{"formula": "Sr2Cu3ZnSn4", "sg": "P-4m2", "xc": "r²SCAN", "density [g/cm³]": 6.69}
{"formula": "RbCr2SnO8", "sg": "No. 12", "xc": "r2SCAN+U", "calculated band gap with spin-orbit coupling [eV]": 0.00}
{"formula": "V6GaP", "sg": "No. 200", "xc": "r²SCAN", "colour CIELAB (L*)": 81, "colour CIELAB (a*)": 1, "colour CIELAB (b*)": 1, "colour CIELAB (C*)": 1}
{"formula": "Hf3Zr2TiN6", "sg": "No. 164", "case": "point defect P_N (site 3 of 3), 1 out of 24", "xc": "MACE-MPA-0 (machine-learned potential)", "substitution energy [eV]": 2.42}
{"formula": "SmAlGe", "sg": "No. 109", "xc": "r²SCAN", "plasma frequency [eV]": 1.17, "rms Fermi velocity [×10⁵ m/s]": 5.15, "resistivity times mean free path [×10⁻¹⁶ Ω m²]": 199, "lowest plasma frequency [eV]": 0.88, "highest plasma frequency [eV]": 1.29, "resistivity times mean free path along best axis [×10⁻¹⁶ Ω m²]": 172}
{"formula": "MgZrIrIn", "sg": "No. 216", "case": "under biaxial strain of +3% in the (001) plane", "xc": "GGA-PBEsol", "remark": "without LO-TO splitting", "highest zone-center phonon frequency [cm-1]": 290}
{"formula": "glassy S-Se-Ge (24 at.% Se and 18 at.% Ge, balance S)", "xc": "r2SCAN+rVV10", "remark": "a learned potential made the glass; this method failed its lab check; its conductivities tend to be low", "Allen-Feldman thermal conductivity (600 K) [W/(m K)]": 0.146}
{"formula": "ZrTaIr2", "sg": "No. 38", "xc": "r²SCAN", "reflectance (450 nm) [%]": 52, "reflectance (550 nm) [%]": 52, "reflectance (633 nm) [%]": 51, "reflectance (650 nm) [%]": 51}
{"formula": "LiMnInF6", "sg": "P42nm", "xc": "r2SCAN+SOC", "spin magnetisation [T]": 0.52}
{"formula": "magnesium selenate", "sg": "No. 82", "xc": "HSE", "calculated band gap [eV]": 6.27}
{"formula": "In3Al on amorphous Al2O3", "xc": "r²SCAN", "remark": "a learned potential made the glass", "work function of the parted electrode [eV]": 4.045, "unrelaxed work of separation [J/m²]": 0.751}
{"formula": "lead diselenide", "sg": "No. 140", "xc": "r²SCAN", "remark": "without LO-TO splitting", "highest zone-center phonon frequency [cm-1]": 270}